According to HSE06, TiNbI6 in C2/m has a sizes of the largest moments within atomic spheres (Nb) of 1.32 μB and a sizes of the largest moments within atomic spheres (Ti) of 1.04 μB. According to HSE06, Ra2YMoO6 in Immm has a sizes of the largest moments within atomic spheres (Mo) of 0.52 μB. According to HSE06, Mg3MnI8 in R-3m has a sizes of the largest moments within atomic spheres (Mn) of 4.62 μB. At the HSE06 level, Na4CoCr3O8 in C2/m shows a sizes of the largest moments within atomic spheres (Cr) of 2.47 μB.